Calculated properties

* orthorhombic Ba1 Sn3 Y1 (Cmcm): r2SCAN permittivity at 633 nm (ε1) 3.3, permittivity at 633 nm (ε2) 14
* Zn2O(SO4) (C2/m), (20-1) surface, ending in O over 2 Zn, from the bulk band edges: HSE06 surface electron affinity 3.63 eV
* orthorhombic Ba4 O8 Rh1 Sb1 (Cmmm): r2SCAN bulk modulus 113 GPa
* amorphous Nb61Si26Zr13 oxide: r²SCAN with HSE06's shift (remark: a learned potential made the glass) calculated Tauc gap 4.359 eV, refractive index at 633 nm 2.002
* orthorhombic bismuth (Cmmm): r²SCAN+rVV10 elastic constant (C44) 5.2 GPa, elastic constant (C55) 9.7 GPa, elastic constant (C66) 60.0 GPa
* hexagonal Cl1 In1 K6 Te4 (P63mc): r²SCAN+rVV10 and r²SCAN largest longitudinal e 0.36 C/m², largest longitudinal d 27.7 pC/N, largest shear d 25.3 pC/N, size of hydrostatic d 14.5 pC/N, largest longitudinal g 336 mV m/N, largest thickness coupling k2 9.2 %
* α-lead(II) oxide, O-site F (F_O): r²SCAN+rVV10 with HSE06 band edges (remark: further charges may be stable) transition level above valence band (+1/0) 1.87 eV, transition level below conduction band (+1/0) 0.02 eV
* tetragonal Fe1 Ru1 Ta1 Ti1 (P4mm): r2SCAN permittivity at 633 nm (ε1) 9.7, permittivity at 633 nm (ε2) 31